Crystal & Symmetry & Theory & Result \\
\hline
RbGeCl3 & Pmn21 & PBEsol & unit cell volume (10 atoms) 282.2 Å³ \\
InAl3As2Sb2 & Pmm2 & LDA & unit cell volume 211.1 Å³; number of atoms in the cell 8; volume per atom 26.39 Å³ \\
Sc2Zr3CSb3 & P63/mcm & r2SCAN & unit cell volume (18 atoms) 357.7 Å³ \\
CoNiPbS4 & Cm & MACE-MPA-0 (machine-learned potential) & unit cell volume (Z = 2) 276.3 Å³; volume per atom 19.73 Å³ \\
Ag2CdSiTe2S2 & C2 & r2SCAN & unit cell volume (16 atoms) 421.9 Å³; volume per atom 26.37 Å³ \\
NaSr5GeSe5 & Cm & r2SCAN & unit cell volume (96 atoms) 2895 Å³; volume per atom 30.16 Å³ \\
WSSe & Pnnm & r²SCAN+D3(BJ) & unit cell volume (12 atoms) 231.4 Å³ \\
Hf3Mn2AlC5 & P63/mmc & PBE & unit cell volume (Z = 2) 251.7 Å³ \\
Ca2NiCoO6 & I4/m & r²SCAN+U & unit cell volume 207.8 Å³; number of atoms in the cell 20 \\
In2NbO3 & P1 & r2SCAN & unit cell volume 1158 Å³; number of formula units Z 12; volume per atom 16.08 Å³ \\
RhPd5 & P4/mmm & r²SCAN+D3(BJ)-ATM & unit cell volume (6 atoms) 87.68 Å³ \\
FrCsTe & Pnma & r²SCAN+rVV10 & unit cell volume (12 atoms) 590.8 Å³ \\
baddeleyite-type TiO2 & - & HSE06 & unit cell volume 115.1 Å³; number of atoms in the cell 12 \\
CH4CsN3 & Pnma & r²SCAN+rVV10 & unit cell volume (Z = 4) 391.3 Å³ \\
BaMg2Al2N4 & P4/m & r2SCAN & unit cell volume 230.9 Å³; number of atoms in the cell 18 \\
Pb2NiWO6 & Fm-3m & SevenNet-l3i5 (machine-learned potential) & unit cell volume (40 atoms) 523.3 Å³ \\
BaAgBi & P4/nmm & SevenNet-0 (machine-learned potential) & unit cell volume 203.9 Å³; number of formula units Z 2; volume per atom 33.99 Å³ \\
Zr5Pt3 & P-4m2 & PET-MAD-S 1.6 (machine-learned potential) & unit cell volume 153.3 Å³; number of formula units Z 1; volume per atom 19.16 Å³ \\
CaSc2Te4 & I422 & PET-OMat-S (machine-learned potential) & unit cell volume (14 atoms) 480.3 Å³; volume per atom 34.31 Å³ \\
Al6Se7 & P21/m & PBEsol & unit cell volume (Z = 2) 536.1 Å³; volume per atom 20.62 Å³ \\
Ba4ZnTiTa2O12 & I41/amd & r2SCAN & unit cell volume (Z = 4) 1078 Å³ \\
In4GaAs5 & Imm2 & PBEsol & unit cell volume 540.3 Å³; number of atoms in the cell 20 \\
Lu2O2S & P-3m1 & PBE+D3(BJ) & unit cell volume (Z = 1) 76.80 Å³ \\
AlSb & Pa-3 & PBE & unit cell volume 437.6 Å³; number of atoms in the cell 16 \\